First-principles data

r²SCAN gives Y3CoCu2 (Pnma) an energy above the convex hull of 67 meV/atom, an atomisation energy per atom of 4.28 eV atom⁻¹, an electronic density of states at the Fermi level N(EF) of 0.67 per eV per atom, an unenhanced Sommerfeld coefficient γ of 9.48 mJ/(mol K²) and a density of 5.81 g/cm3.
PBEsol+DMFT gives TaNiP (P-6m2) (on the lattice of HfNiP) a γel of 1.050 mJ/(mol K²).